First-principles data

FeNb8 in I4/mmm, tetragonal was studied in DFT-PBEsol, where its cell volume V (Z = 2) equals 299.3 Å³.
Within SCAN+rVV10, HfIn3N4 in Pm-3m, cubic is found to have a cell volume V of 100.7 Å³, a number of formula units Z of 1 and a volume per atom of 12.59 Å³.
HfS4Sn in P-3m1, trigonal was studied in PBE+D3(BJ), where its cell volume V equals 132.8 Å³ and its number of formula units Z equals 1.
Ca3Ge2Ni2Se3 in I4/mmm, tetragonal was studied in r²SCAN+rVV10, where its cell volume V (20 atoms) equals 427.6 Å³ and its volume per atom equals 21.38 Å³.
Within optB88-vdW, Ge4Se3Te in R3m, rhombohedral is found to have a cell volume V (hexagonal axes) of 606.5 Å³, a number of formula units Z of 3 and a volume per atom of 25.27 Å³.
IrMo3Zr2 in R-3m, rhombohedral was studied in DFT-r2SCAN, where its cell volume V (hexagonal axes) equals 319.8 Å³ and its number of atoms in the cell equals 18.
HfTaNbC3 in Imm2 was studied in DFT-PBEsol, where its cell volume V (12 atoms) equals 136.1 Å³ and its volume per atom equals 11.34 Å³.
Within r²SCAN+rVV10, Ir5Pd in P4/mmm, tetragonal is found to have a cell volume V of 85.08 Å³ and a number of formula units Z of 1.
Within DFT-r2SCAN, Fe2Ge2La3N3 in I4/mmm, tetragonal is found to have a cell volume V (Z = 2) of 337.0 Å³.
CrMn2S6 in C2/m, monoclinic was studied in r²SCAN+rVV10, where its cell volume V (Z = 2) equals 328.9 Å³.
Within DFT-r2SCAN, Bi2Cs2InNa in Ibam, orthorhombic is found to have a cell volume V of 1006 Å³ and a number of formula units Z of 4.
Within DFT-PBEsol, Ni3Pt4Sn in I4/mmm, tetragonal is found to have a cell volume V (Z = 2) of 221.9 Å³.
Within DFT-PBE, Y2Re4Si2BC in C2/m is found to have a cell volume V of 318.9 Å³, a number of formula units Z of 2 and a volume per atom of 15.95 Å³.
AlBa2Sn3Zn4 in P-4m2, tetragonal was studied in PET-MAD-S 1.6 (machine-learned potential), where its cell volume V (10 atoms) equals 246.2 Å³.
CuMo4Na7O16 in P2/m, monoclinic was studied in DFT-r2SCAN, where its cell volume V (28 atoms) equals 363.7 Å³ and its volume per atom equals 12.99 Å³.
Within DFT-HSE06, Ge2Ru4Si2TiZr2 in Immm, orthorhombic is found to have a cell volume V of 342.0 Å³ and a number of formula units Z of 2.
Within PET-OMat-S (machine-learned potential), SnGe5Si2 in Pmm2 is found to have a cell volume V (8 atoms) of 194.5 Å³.
Within RPBE, Bi3Li4Mg in I4/mmm, tetragonal is found to have a cell volume V of 384.5 Å³ and a number of formula units Z of 2.
Within r²SCAN+U, Ba2CoO5Y in P2_1/c, monoclinic is found to have a cell volume V of 597.6 Å³ and a number of atoms in the cell of 36.
α-plumbous oxide in P4/nmm, tetragonal was studied in r²SCAN+rVV10, where its cell volume V equals 78.76 Å³ and its number of formula units Z equals 2.
Within DFT (LDA), CGePbSe in R3m, rhombohedral is found to have a cell volume V (hexagonal axes, Z = 3) of 232.6 Å³.
Pd9Sc2Ta in P4/mmm, tetragonal was studied in DFT-r2SCAN, where its cell volume V equals 186.0 Å³ and its number of formula units Z equals 1.
Within DFT-r2SCAN, Be4NbRu in F-43m, cubic is found to have a cell volume V of 247.4 Å³, a number of formula units Z of 4 and a volume per atom of 10.31 Å³.
CaCdO2 in P4/mmm, tetragonal was studied in vdW-DF-cx, where its cell volume V (4 atoms) equals 57.18 Å³ and its volume per atom equals 14.29 Å³.
Ag2Rh3Zn in P4/mmm was studied in DFT-PBEsol, where its cell volume V equals 86.77 Å³, its number of atoms in the cell equals 6 and its volume per atom equals 14.46 Å³.
BrCaPSr in P4/mmm, tetragonal was studied in DFT-PBE, where its cell volume V equals 114.8 Å³, its number of formula units Z equals 1 and its volume per atom equals 28.69 Å³.
Br2HfMnO2 in Cmm2, orthorhombic was studied in vdW-DF-cx, where its cell volume V equals 242.0 Å³ and its number of atoms in the cell equals 12.
NiPRh in P4/nmm, tetragonal was studied in PET-OMat-S (machine-learned potential), where its cell volume V (6 atoms) equals 72.64 Å³.
Within DFT-r2SCAN, BaCdFP in P4/nmm, tetragonal is found to have a cell volume V (8 atoms) of 180.1 Å³ and a volume per atom of 22.51 Å³.
Within DFT-PBEsol, ordered Hf0.5Zr0.5NbGa in P4/mmm, tetragonal is found to have a cell volume V of 218.1 Å³ and a number of atoms in the cell of 12.
Within DFT-r2SCAN, CoSe8Ti4 in C2/m, monoclinic is found to have a cell volume V of 531.6 Å³ and a number of atoms in the cell of 26.
Within MACE-MPA-0 (machine-learned potential), LaOSbZn in P4/nmm, tetragonal is found to have a cell volume V of 171.6 Å³ and a number of formula units Z of 2.